Calculated properties

| formula | symmetry | functional | result |
|---|---|---|---|
| orthorhombic SrAu$_{10}$In intermetallic | Pmmm | DFT (r2SCAN) | quadrupole coupling size (In) 287 MHz; highest NQR line (In) 47.0 MHz |
| orthorhombic TaW$_3$Mo$_2$ intermetallic | Cmm2 | PET-MAD-S 1.6 (machine-learned potential) | lowest optical phonon at the zone centre (negative if imaginary) 61.82 cm⁻¹ |